Calculations on Al_Si at the Y₃Si₅(0001)/Si(111) interface (0.65×10¹⁴ per cm²) with r²SCAN (remark: an idealized interface; this method failed its lab check) yield an n-SBH shift relative to the undoped interface of 0.12 eV.